r²SCAN+rVV10 run on KPtSb2 in R3m finished: shear modulus = 13 GPa, Young's modulus = 35 GPa
r²SCAN-L run on V3W in Immm finished: density of states within about 0.2 eV of the Fermi level = 1.358 states/eV per atom, mean Fermi velocity = 3.452 10⁵ m/s